monoclinic HfO2 (P21/c), C on O's site next to Sn on Hf's site by r²SCAN (remark: the host may rearrange around C_O–Sn_Hf(+6); C_O–Sn_Hf(+6) may not be converged; the host may rearrange around C_O(+6); C_O(+6) may not be converged) → binding energy (positive if they attract) (C_O(+6) + Sn_Hf(0) → C_O–Sn_Hf(+6)) -0.54 eV
IGZO (InGaZnO<sub>4</sub>) (P2/m, #10), (Ga<sub>Zn</sub> + V<sub>Zn</sub>) complex, long-range-ordered alloy by HSE06 → binding energy (positive if they attract) (Ga_Zn(+1) + v_Zn(-2) → Ga_Zn–v_Zn(-1)) 0.89 eV